[r²SCAN] monoclinic B2 Ba3 O9 W1 in Cm, No. 8: formation energy = -2.90 eV atom⁻¹